DFT results

Compound & Space group & Case & Theory & Remark & Result & measured \\
\hline
NaNp2F9 & Pnma & - & r2SCAN+U & - & m(Np) 2.63 Bohr magnetons & - \\
SrCaAg2Zn2 & P-3m1, trigonal & - & r2SCAN meta-GGA & - & heat of formation -0.27 eV atom⁻¹ & - \\
WSSe & P-6m2, hexagonal & +0.5% biaxial strain parallel to (0001) & GLLB-SC & - & electron band mass 0.41 m_e & - \\
Hf2FeAl3 & P63/mmc, hexagonal & - & r2SCAN meta-GGA & - & Al-site V_zz -1.58 ×10²¹ V/m²; Al quadrupolar asymmetry parameter η_Q 0.14; abs(C_Q) for Al 5.61 MHz; max. NQR freq. (Al) 1.68 MHz & - \\
Ba3Fe2O6 & I4/mmm, tetragonal & absolute temperature 300 K & r2SCAN+U & - & third-order anharmonic force in classically sampled thermal configurations as a percent of the harmonic force 17; percent of heat-carrying phonon scattering due to four-phonon processes 5; percentage of lattice thermal conductivity from wave-like tunnelling 8 & - \\
Sr4Ta2O9 & P63/m, hexagonal & - & r2SCAN shifted to the HSE06 gap & - & energy at which direct absorption first reaches 1 per micrometre 6.12 eV; theoretical onset energy in excess of the band gap E_g 0.22 eV; energy at which direct absorption first reaches 10 per micrometre 6.53 eV; direct absorption coefficient at 589 nm 0.00 per μm; ideal solar cell efficiency for a 0.5 μm thick absorber with direct absorption only 0.0 % & - \\
CoPd5 & Cmmm & - & GGA-PBEsol & - & longitudinal wave speed c_L in a polycrystal 5.124 km/s; shear sound speed (polycrystalline) 2.554 km/s; Debye temperature from elastic constants 353.8 K & - \\
Gd5O4(TeO3)2Cl3 & C2/m, monoclinic & - & r2SCAN meta-GGA & - & nearest-neighbour bond length d(Te–O) 1.83 angstrom; nearest-neighbour bond length d(Gd–O) 2.19 angstrom; nearest-neighbour bond length d(Gd–Cl) 2.90 angstrom & - \\
Ra2YbPuO6 & Fm-3m & - & r2SCAN+U & - & Ra-site V_zz 0.155 ×10²¹ V/m²; Ra quadrupolar asymmetry parameter η_Q 0.11; O-site V_zz 1.81 ×10²¹ V/m²; O quadrupolar asymmetry parameter η_Q 0.04; abs(C_Q) for O 1.12 MHz; max. NQR freq. (O) 0.336 MHz & - \\
Ba4Sr6PdRh & Pmmm, orthorhombic & - & GGA-PBEsol & - & average volume per atom 46.9 Å3/atom & - \\
Rh3Pd2B2 & C2/m & - & r2SCAN meta-GGA & - & elastic stiffness constant C46 13.2 GPa & - \\
Pd6AuCu & P4/mmm & -1.2% uniaxial strain along [001] & GGA-PBEsol & doubtful & N(E) within ~0.2 eV of E_F 1.030 states/eV per atom & - \\
Pt2CuIn & P4/mmm, tetragonal & - & r2SCAN meta-GGA & - & ρ(300 K) 7.2 uOhm cm & - \\
Ba2Pd5Si4 & Fmmm, orthorhombic & - & r2SCAN meta-GGA & - & Bader volume averaged over Ba sites 26.1 Å^3; Bader volume averaged over Pd sites 21.3 Å^3; Bader volume averaged over Si sites 16.2 Å^3 & - \\
Mn3TiO8 & P63mc, hexagonal & - & r2SCAN+U & - & nearest-neighbour bond length d(Mn–O) 1.88 angstrom; nearest-neighbour bond length d(Ti–O) 1.90 angstrom & - \\
Tb5SnTe5 & Cm, monoclinic & - & r2SCAN+rVV10 & - & average volume per atom 31.8 Å3/atom & - \\
CaFe(NO)(CN)5·4H2O & P-1, triclinic & - & r2SCAN+rVV10 & - & electron occupation of the 3d subshell per iron atom 6.6; centroid of the occupied Fe 3d PDOS (E_VBM = 0) -2.08 eV; electron occupation of the 2p subshell per carbon atom 2.5; centroid of the occupied C 2p PDOS (E_VBM = 0) -2.97 eV; electron occupation of the 2p subshell per oxygen atom 4.8; centroid of the occupied O 2p PDOS (E_VBM = 0) -4.01 eV & - \\
La4PNS2 & P2/m, monoclinic & - & r2SCAN meta-GGA & - & nearest-neighbour bond length d(La–N) 2.73 angstrom; nearest-neighbour bond length d(La–P) 2.89 angstrom; nearest-neighbour bond length d(La–S) 2.92 angstrom & - \\
hexagonal ZrO & - & hole carriers & r2SCAN + SOC & The undoped crystal's own electrons and holes change the coefficient by 10 μV/K or more up to 10²⁰ per cm³ at 300 K, up to 10²¹ at 600 K and up to 10²¹ at 900 K, and the second set's often at heavier doping and lower temperature too. Those values hang on the overlap, and on giving electrons and holes the same relaxation time. r2SCAN can close a real gap. HSE06 gives these bands no gap & thermoelectric power at 300 K and a carrier density of 1e+18 cm⁻³ 9 μV K⁻¹; thermoelectric power at 300 K and a carrier density of 1e+19 cm⁻³ 11 μV K⁻¹; thermoelectric power at 300 K and a carrier density of 1e+20 cm⁻³ 21 μV K⁻¹; thermoelectric power at 300 K and a carrier density of 1e+21 cm⁻³ 25 μV K⁻¹ & - \\
Sc3Hf2 & C2/c & - & r2SCAN meta-GGA & - & average volume per atom 23.4 Å3/atom & - \\
K3Er3ZrSe8 & R-3m, rhombohedral & - & r2SCAN+rVV10 & 4f levels left out & energy above hull (E_hull) 6 meV/atom; ρ_calc 5.12 g cm⁻³ & - \\
Li2(BH4)(NH2) & R-3, rhombohedral & - & r2SCAN meta-GGA & - & energy separation ΔE to the next valence band 0.00 eV & - \\
Tl2S & P-3m1, trigonal & - & r2SCAN meta-GGA & - & theoretical bandgap energy 0.00 eV & Tl2S (R-3): band gap = 1.2 eV \\
IrPt3 & R-3m, rhombohedral & - & r2SCAN meta-GGA & - & Bader volume averaged over Ir sites 14.6 Å^3; Bader volume averaged over Pt sites 15.1 Å^3 & - \\